- RbCu3S2 (space group C2/m): HSE06 with spin–orbit coupling undoped Seebeck coefficient (900 K) -376 μV/K
- cubic Hf3N4 (space group I-43d): HSE06 with spin–orbit coupling undoped Seebeck coefficient (900 K) -376 μV/K
- Cu2CdGeSe2S2 (space group C2): r2SCAN with spin–orbit coupling (remark: The undoped crystal's own electrons and holes change the coefficient by 10 μV/K or more up to 10¹⁸ per cm³ at 600 K and up to 10¹⁹ at 900 K, and the second set's often at heavier doping and lower temperature too. Those values, of which some even have their sign reversed, hang on the gap, and on giving electrons and holes the same relaxation time. r2SCAN usually makes a gap too narrow. HSE06 gives these bands a gap of 1.18 eV) undoped Seebeck coefficient (best conducting, 300 K) -503 μV/K, undoped Seebeck coefficient (best conducting, 600 K) -251 μV/K, undoped Seebeck coefficient (best conducting, 900 K) -169 μV/K, undoped Seebeck coefficient (second, 300 K) -529 μV/K, undoped Seebeck coefficient (second, 600 K) -239 μV/K, undoped Seebeck coefficient (second, 900 K) -148 μV/K
- CuMgInTe3 (space group Cm): HSE06 with spin–orbit coupling undoped Seebeck coefficient (600 K) -587 μV/K, undoped Seebeck coefficient (900 K) -355 μV/K
- monoclinic Ge$_{2}$AsS$_{2}$ (space group No. 12): r2SCAN with spin–orbit coupling (remark: The undoped crystal's own electrons and holes change the coefficient by 10 μV/K or more up to 10²¹ per cm³ at 300 K, up to 10²¹ at 600 K and up to 10²¹ at 900 K, and the second set's often at heavier doping and lower temperature too. Those values hang on the overlap, and on giving electrons and holes the same relaxation time. r2SCAN can close a real gap. HSE06 gives these bands no gap) undoped Seebeck coefficient (third, 600 K) 9 μV/K, undoped Seebeck coefficient (third, 900 K) 16 μV/K
- orthorhombic PtTaTe$_{5}$ (space group No. 63): r2SCAN with spin–orbit coupling (remark: The undoped crystal's own electrons and holes change the coefficient by 10 μV/K or more up to 10²¹ per cm³ at 300 K, up to 10²¹ at 600 K and up to 10²¹ at 900 K, and the second set's often at heavier doping and lower temperature too. Those values, of which some even have their sign reversed, hang on the overlap, and on giving electrons and holes the same relaxation time. r2SCAN can close a real gap) undoped Seebeck coefficient (c, 300 K) -1 μV/K, undoped Seebeck coefficient (c, 600 K) -6 μV/K, undoped Seebeck coefficient (c, 900 K) -13 μV/K
- monoclinic Ba$_{4}$Te$_{2}$SeS (space group No. 10): r2SCAN with spin–orbit coupling undoped Seebeck coefficient (best conducting, 900 K) -436 μV/K, undoped Seebeck coefficient (second, 900 K) -478 μV/K, undoped Seebeck coefficient (third, 900 K) -687 μV/K
- orthorhombic NiBaC$_{2}$ (space group No. 38): r2SCAN with spin–orbit coupling (remark: The undoped crystal's own electrons and holes change the coefficient by 10 μV/K or more up to 10¹⁸ per cm³ at 300 K, up to 10²⁰ at 600 K and up to 10²⁰ at 900 K, and the second set's often at heavier doping and lower temperature too. Those values, of which some even have their sign reversed, hang on the gap, and on giving electrons and holes the same relaxation time. r2SCAN usually makes a gap too narrow. HSE06 gives these bands a gap of 0.77 eV) undoped Seebeck coefficient (c, 300 K) 275 μV/K, undoped Seebeck coefficient (c, 600 K) 167 μV/K, undoped Seebeck coefficient (c, 900 K) 127 μV/K
- orthorhombic Cd$_{3}$HgS$_{4}$ (space group No. 31): r2SCAN with spin–orbit coupling undoped Seebeck coefficient (a, 900 K) -481 μV/K, undoped Seebeck coefficient (b, 900 K) -477 μV/K, undoped Seebeck coefficient (c, 900 K) -504 μV/K
- tetragonal AgLa$_{5}$S$_{8}$ (space group No. 82): r2SCAN with spin–orbit coupling undoped Seebeck coefficient (900 K) -74 μV/K
- triclinic ZrSr$_{4}$N$_{4}$ (space group No. 2): r2SCAN with spin–orbit coupling (remark: The undoped crystal's own electrons and holes change the coefficient by 10 μV/K or more up to 10¹⁸ per cm³ at 900 K, and the second set's often at heavier doping and lower temperature too. Those values hang on the gap, and on giving electrons and holes the same relaxation time. r2SCAN usually makes a gap too narrow. HSE06 gives these bands a gap of 1.76 eV) undoped Seebeck coefficient (best conducting, 900 K) -619 μV/K, undoped Seebeck coefficient (second, 900 K) -643 μV/K, undoped Seebeck coefficient (third, 900 K) -614 μV/K
- Hg3TeSe2 (space group Cc): r2SCAN with spin–orbit coupling (remark: The undoped crystal's own electrons and holes change the coefficient by 10 μV/K or more up to 10¹⁹ per cm³ at 300 K, up to 10²⁰ at 600 K and up to 10²⁰ at 900 K, and the second set's often at heavier doping and lower temperature too. Those values, of which some even have their sign reversed, hang on the gap, and on giving electrons and holes the same relaxation time. r2SCAN can close a real gap. HSE06 gives these bands a gap of 0.01 eV) undoped Seebeck coefficient (third, 300 K) -64 μV/K, undoped Seebeck coefficient (third, 600 K) -58 μV/K, undoped Seebeck coefficient (third, 900 K) -53 μV/K
- tetragonal Ca$_{2}$SrBN$_{3}$ (space group No. 123): r2SCAN with spin–orbit coupling (remark: The undoped crystal's own electrons and holes change the coefficient by 10 μV/K or more up to 10¹⁹ per cm³ at 600 K and up to 10¹⁹ at 900 K, and the second set's often at heavier doping and lower temperature too. Those values, of which some even have their sign reversed, hang on the gap, and on giving electrons and holes the same relaxation time. r2SCAN usually makes a gap too narrow. HSE06 gives these bands a gap of 0.87 eV) undoped Seebeck coefficient (300 K) -244 μV/K, undoped Seebeck coefficient (600 K) -118 μV/K, undoped Seebeck coefficient (900 K) -76 μV/K
- tetragonal Ga$_{3}$Ag$_{3}$SiSe$_{8}$ (space group No. 81): r2SCAN with spin–orbit coupling undoped Seebeck coefficient (a, 900 K) -667 μV/K, undoped Seebeck coefficient (c, 900 K) -670 μV/K
- Cu2ZnSnS4 (space group P-42m): r2SCAN with spin–orbit coupling (remark: The undoped crystal's own electrons and holes change the coefficient by 10 μV/K or more up to 10¹⁸ per cm³ at 300 K, up to 10²⁰ at 600 K and up to 10²⁰ at 900 K, and the second set's often at heavier doping and lower temperature too. Those values, of which some even have their sign reversed, hang on the gap, and on giving electrons and holes the same relaxation time. r2SCAN usually makes a gap too narrow. HSE06 gives these bands a gap of 0.98 eV) undoped Seebeck coefficient (a, 300 K) -131 μV/K, undoped Seebeck coefficient (a, 600 K) -83 μV/K, undoped Seebeck coefficient (a, 900 K) -64 μV/K, undoped Seebeck coefficient (c, 300 K) -170 μV/K, undoped Seebeck coefficient (c, 600 K) -95 μV/K, undoped Seebeck coefficient (c, 900 K) -77 μV/K
- tetragonal SnHg$_{2}$Se$_{4}$ (space group No. 82): r2SCAN with spin–orbit coupling (remark: The undoped crystal's own electrons and holes change the coefficient by 10 μV/K or more up to 10¹⁸ per cm³ at 600 K and up to 10¹⁹ at 900 K, and the second set's often at heavier doping and lower temperature too. Those values, of which some even have their sign reversed, hang on the gap, and on giving electrons and holes the same relaxation time. r2SCAN usually makes a gap too narrow. HSE06 gives these bands a gap of 0.91 eV) undoped Seebeck coefficient (300 K) -628 μV/K, undoped Seebeck coefficient (600 K) -329 μV/K, undoped Seebeck coefficient (900 K) -218 μV/K
- trigonal CdHgTe$_{2}$ (space group No. 156): r2SCAN with spin–orbit coupling (remark: The undoped crystal's own electrons and holes change the coefficient by 10 μV/K or more up to 10¹⁹ per cm³ at 300 K, up to 10¹⁹ at 600 K and up to 10²⁰ at 900 K, and the second set's often at heavier doping and lower temperature too. Those values, of which some even have their sign reversed, hang on the gap, and on giving electrons and holes the same relaxation time. r2SCAN usually makes a gap too narrow. HSE06 gives these bands a gap of 0.34 eV) undoped Seebeck coefficient (a, 300 K) -94 μV/K, undoped Seebeck coefficient (a, 600 K) -85 μV/K, undoped Seebeck coefficient (a, 900 K) -81 μV/K, undoped Seebeck coefficient (c, 300 K) -112 μV/K, undoped Seebeck coefficient (c, 600 K) -95 μV/K, undoped Seebeck coefficient (c, 900 K) -83 μV/K
- hexagonal sodium diselenide (space group No. 194): HSE06 with spin–orbit coupling undoped Seebeck coefficient (a, 900 K) -452 μV/K
- indium(III) arsenide: r2SCAN with spin–orbit coupling (remark: The undoped crystal's own electrons and holes change the coefficient by 10 μV/K or more up to 10¹⁹ per cm³ at 300 K, up to 10¹⁹ at 600 K and up to 10²⁰ at 900 K, and the second set's often at heavier doping and lower temperature too. Those values, of which some even have their sign reversed, hang on the gap, and on giving electrons and holes the same relaxation time. r2SCAN usually makes a gap too narrow. HSE06 gives these bands a gap of 0.32 eV) undoped Seebeck coefficient (300 K) -92 μV/K, undoped Seebeck coefficient (600 K) -76 μV/K, undoped Seebeck coefficient (900 K) -70 μV/K
- monoclinic W$_{2}$SeS$_{3}$ (space group No. 6): r2SCAN with spin–orbit coupling (remark: The undoped crystal's own electrons and holes change the coefficient by 10 μV/K or more up to 10¹⁸ per cm³ at 900 K, and the second set's often at heavier doping and lower temperature too. Those values hang on the gap, and on giving electrons and holes the same relaxation time. r2SCAN usually makes a gap too narrow. HSE06 gives these bands a gap of 1.39 eV) undoped Seebeck coefficient (600 K) -102 μV/K, undoped Seebeck coefficient (900 K) -63 μV/K
- monoclinic SnAg$_{2}$BaSe$_{2}$S$_{2}$ (space group No. 5): r2SCAN with spin–orbit coupling (remark: The undoped crystal's own electrons and holes change the coefficient by 10 μV/K or more up to 10¹⁸ per cm³ at 900 K, and the second set's often at heavier doping and lower temperature too. Those values hang on the gap, and on giving electrons and holes the same relaxation time. r2SCAN usually makes a gap too narrow. HSE06 gives these bands a gap of 1.10 eV) undoped Seebeck coefficient (third, 300 K) -261 μV/K, undoped Seebeck coefficient (third, 600 K) -142 μV/K, undoped Seebeck coefficient (third, 900 K) -85 μV/K
- chalcostibite copper antimony disulfide: r2SCAN with spin–orbit coupling (remark: The undoped crystal's own electrons and holes change the coefficient by 10 μV/K or more up to 10¹⁹ per cm³ at 900 K, and the second set's often at heavier doping and lower temperature too. Those values, of which some even have their sign reversed, hang on the gap, and on giving electrons and holes the same relaxation time. r2SCAN usually makes a gap too narrow) undoped Seebeck coefficient (600 K) -550 μV/K, undoped Seebeck coefficient (900 K) -361 μV/K
- orthorhombic Pt$_{3}$MgO$_{6}$ (space group No. 65): r2SCAN with spin–orbit coupling (remark: The undoped crystal's own electrons and holes change the coefficient by 10 μV/K or more up to 10¹⁹ per cm³ at 600 K and up to 10²⁰ at 900 K, and the second set's often at heavier doping and lower temperature too. Those values hang on the gap, and on giving electrons and holes the same relaxation time. r2SCAN usually makes a gap too narrow. HSE06 gives these bands a gap of 1.21 eV) undoped Seebeck coefficient (c, 300 K) 805 μV/K, undoped Seebeck coefficient (c, 600 K) 417 μV/K, undoped Seebeck coefficient (c, 900 K) 286 μV/K
- rhombohedral bismuth(III) telluride (space group No. 160): r2SCAN with spin–orbit coupling (remark: The undoped crystal's own electrons and holes change the coefficient by 10 μV/K or more up to 10¹⁸ per cm³ at 300 K, up to 10²⁰ at 600 K and up to 10²⁰ at 900 K, and the second set's often at heavier doping and lower temperature too. Those values, of which some even have their sign reversed, hang on the gap, and on giving electrons and holes the same relaxation time. r2SCAN usually makes a gap too narrow. HSE06 gives these bands a gap of 0.25 eV) undoped Seebeck coefficient (300 K) -147 μV/K, undoped Seebeck coefficient (600 K) -80 μV/K, undoped Seebeck coefficient (900 K) -50 μV/K
- orthorhombic antimony(III) selenide: r2SCAN with spin–orbit coupling (remark: The undoped crystal's own electrons and holes change the coefficient by 10 μV/K or more up to 10¹⁸ per cm³ at 900 K, and the second set's often at heavier doping and lower temperature too. Those values hang on the gap, and on giving electrons and holes the same relaxation time. r2SCAN usually makes a gap too narrow. HSE06 gives these bands a gap of 1.31 eV) undoped Seebeck coefficient (600 K) -411 μV/K, undoped Seebeck coefficient (900 K) -299 μV/K
- wurtzite boron arsenide: HSE06 with spin–orbit coupling undoped Seebeck coefficient (a, 900 K) -329 μV/K, undoped Seebeck coefficient (c, 900 K) 433 μV/K
- orthorhombic SnSr$_{2}$ (space group No. 62): HSE06 with spin–orbit coupling undoped Seebeck coefficient (a, 300 K) 652 μV/K, undoped Seebeck coefficient (a, 600 K) 301 μV/K, undoped Seebeck coefficient (a, 900 K) 127 μV/K, undoped Seebeck coefficient (b, 300 K) -941 μV/K, undoped Seebeck coefficient (b, 600 K) -530 μV/K, undoped Seebeck coefficient (b, 900 K) -391 μV/K
- tetragonal BiGaNi$_{2}$Hf$_{2}$ (space group No. 122): HSE06 with spin–orbit coupling undoped Seebeck coefficient (a, 300 K) -380 μV/K, undoped Seebeck coefficient (a, 600 K) -174 μV/K, undoped Seebeck coefficient (a, 900 K) -118 μV/K, undoped Seebeck coefficient (c, 300 K) 201 μV/K, undoped Seebeck coefficient (c, 600 K) -24 μV/K, undoped Seebeck coefficient (c, 900 K) -47 μV/K
- AgGa2AsSe2 (space group I-4m2): HSE06 with spin–orbit coupling undoped Seebeck coefficient (a, 600 K) -526 μV/K, undoped Seebeck coefficient (a, 900 K) -350 μV/K, undoped Seebeck coefficient (c, 600 K) -512 μV/K, undoped Seebeck coefficient (c, 900 K) -370 μV/K
- chalcopyrite AlGaP$_{2}$: r2SCAN with spin–orbit coupling undoped Seebeck coefficient (a, 900 K) -167 μV/K, undoped Seebeck coefficient (c, 900 K) -131 μV/K
- monoclinic Sn$_{5}$CaTe$_{6}$ (space group No. 12): r2SCAN with spin–orbit coupling (remark: The undoped crystal's own electrons and holes change the coefficient by 10 μV/K or more up to 10¹⁸ per cm³ at 600 K and up to 10¹⁹ at 900 K, and the second set's often at heavier doping and lower temperature too. Those values hang on the gap, and on giving electrons and holes the same relaxation time. r2SCAN usually makes a gap too narrow. HSE06 gives these bands a gap of 0.51 eV) undoped Seebeck coefficient (300 K) 115 μV/K, undoped Seebeck coefficient (600 K) 67 μV/K, undoped Seebeck coefficient (900 K) 41 μV/K
- marcasite-type iron diphosphide: r2SCAN with spin–orbit coupling (remark: The undoped crystal's own electrons and holes change the coefficient by 10 μV/K or more up to 10¹⁹ per cm³ at 600 K and up to 10²⁰ at 900 K, and the second set's often at heavier doping and lower temperature too. Those values, of which some even have their sign reversed, hang on the gap, and on giving electrons and holes the same relaxation time. r2SCAN usually makes a gap too narrow. HSE06 gives these bands a gap of 1.54 eV) undoped Seebeck coefficient (600 K) -224 μV/K, undoped Seebeck coefficient (900 K) -180 μV/K